r2SCAN+rVV10 gives the potassium palladium bromide KPd3Br7 in P2, #3 a conventional cell volume of 322.3 Å³ and a number of atoms in the cell of 11.
r2SCAN+rVV10 gives Rb2TeSeS in Cm, #8 a conventional cell volume of 324.9 Å³ and a number of formula units Z of 2.
r2SCAN meta-GGA predicts that FeNi4Cu3 intermetallic in I4/mmm, #139 has a unit-cell volume of 176.0 Å³, a number of atoms in the cell of 16 and a volume per atom of 11.00 Å³.
TPSS gives CrMoN2 in P3m1 a cell volume (Z = 4) of 147.0 Å³ and a volume per atom of 9.188 Å³.
r2SCAN+rVV10 predicts that elpasolite-type (NH4)2NaInF6 has a unit-cell volume (72 atoms) of 616.3 Å³ and a volume per atom of 8.560 Å³.
rigid-ion Morse (force field) gives pyrophanite (MnTiO3) a volume of the unit cell (hexagonal axes) of 336.5 Å³ and a number of atoms in the cell of 30.
DFT (PBEsol) predicts that Mg4GaPb in P4/mmm has a conventional cell volume (6 atoms) of 146.2 Å³ and a volume per atom of 24.37 Å³.
revTPSS predicts that Cr2GeC MAX phase has a volume of the unit cell of 87.76 Å³ and a number of formula units Z of 2.
r2SCAN+rVV10 gives the osmium thallium phosphide Os2TlP2 in I4/mmm, #139 a unit cell volume (10 atoms) of 203.0 Å³ and a volume per atom of 20.30 Å³.
r2SCAN+U predicts that ZnScMo3O8 in Cc has a conventional cell volume (Z = 4) of 630.8 Å³ and a volume per atom of 12.13 Å³.
r2SCAN+rVV10 gives the cesium rubidium zinc phosphide Cs2Rb2ZnP2 in R-3m, #166 a volume of the conventional unit cell (hexagonal axes, Z = 3) of 836.4 Å³.
PET-MAD-S 1.6 (machine-learned potential) gives the gallium yttrium nitride GaY2N3 in Amm2, #38 a unit cell volume of 366.6 Å³, a number of atoms in the cell of 24 and a volume per atom of 15.28 Å³.
PET-MAD-S 1.6 (machine-learned potential) gives MgIn2S4 in Fd-3m a volume of the conventional unit cell of 1258 Å³, a number of atoms in the cell of 56 and a volume per atom of 22.47 Å³.
DFT (PBEsol) predicts that Y4BS3 in Cmmm, #65 has a unit cell volume of 321.8 Å³ and a number of atoms in the cell of 16.
r2SCAN+rVV10 predicts that CdPoI in C2/m, #12 has a unit cell volume of 462.0 Å³ and a number of atoms in the cell of 12.
r2SCAN meta-GGA predicts that the strontium copper arsenide Sr2Cu6As3 in P-62m, #189 has a unit cell volume of 211.6 Å³, a number of atoms in the cell of 11 and a volume per atom of 19.24 Å³.
HSE06 hybrid DFT predicts that Mg2Y2LuIn intermetallic in P-3m1, #164 has a volume of the unit cell of 158.7 Å³ and a number of formula units Z of 1.
r2SCAN meta-GGA predicts that the barium gold tin arsenide Ba2Au2SnAs in P-6m2, #187 has a unit cell volume (6 atoms) of 179.5 Å³.
SevenNet-l3i5 (machine-learned potential) gives SiPb in P63mc a volume of the unit cell (4 atoms) of 128.2 Å³.
r2SCAN+U predicts that K2Cu3Mn3O12 in P2 has a volume of the conventional unit cell (20 atoms) of 275.0 Å³.
r2SCAN+rVV10 predicts that LaBi2 in P21/c has a unit-cell volume (Z = 4) of 394.9 Å³.
DFT-LDA predicts that the hafnium aluminum carbide HfAlC2 in P4/mmm, #123 has a unit cell volume (Z = 1) of 44.12 Å³.
PET-OMAD-S (machine-learned potential) gives NiIn2 intermetallic in Fm-3m, #225 a unit cell volume (12 atoms) of 230.2 Å³.
r2SCAN meta-GGA predicts that Ti2Li intermetallic in I4/mmm, #139 has a cell volume (6 atoms) of 110.8 Å³ and a volume per atom of 18.46 Å³.
r2SCAN meta-GGA gives HfFe intermetallic in Pm-3m, #221 a volume of the conventional unit cell (Z = 1) of 30.74 Å³.
SevenNet-l3i5 (machine-learned potential) predicts that the yttrium cobalt oxide Y6CoO12 in R-3, #148 has a volume of the conventional unit cell (hexagonal axes) of 777.2 Å³ and a number of formula units Z of 3.
DFT (PBE) predicts that VTaC2 in P-6m2 has a volume of the conventional unit cell of 40.71 Å³ and a number of formula units Z of 1.
r2SCAN meta-GGA gives CdPb3S3Se in R3m, #160 a cell volume (hexagonal axes) of 614.0 Å³ and a number of atoms in the cell of 24.
HSE06 hybrid DFT gives the yttrium boride YB6 in Pm-3m, #221 a volume of the unit cell (Z = 1) of 68.04 Å³.
r2SCAN meta-GGA gives the potassium barium osmium oxide KBa2OsO6 in P21/c, #14 a cell volume of 324.8 Å³, a number of formula units Z of 2 and a volume per atom of 16.24 Å³.
vdW-DF2 predicts that MgSc2Zn intermetallic in P4mm, #99 has a volume of the unit cell (4 atoms) of 87.85 Å³.
r2SCAN meta-GGA predicts that the zirconium aluminum nitride Zr6Al2N in Fm-3m, #225 has a cell volume of 697.3 Å³ and a number of formula units Z of 4.